Task: estimate the r2SCAN+rVV10 result for Cu<sub>2</sub>ICl in I-42d (element: Cu).
Answer: electric field gradient V<sub>zz</sub> at the Cu site -0.97 10²¹ V/m², EFG asymmetry parameter η at Cu 0.23, C<sub>Q</sub>(⁶³Cu) 5.18 MHz and quadrupole resonance frequency ν<sub>NQR</sub> of ⁶³Cu 2.61 MHz

Q: What does r2SCAN+rVV10 give for 2H-YCuO<sub>2</sub>?
A: The electric field gradient V<sub>zz</sub> at the Cu site is -9.01 10²¹ V/m², the EFG asymmetry parameter η at Cu is 0.00, the quadrupole resonance frequency ν<sub>NQR</sub> of ⁶³Cu is 23.98 MHz and the C<sub>Q</sub>(⁶³Cu) is 47.95 MHz.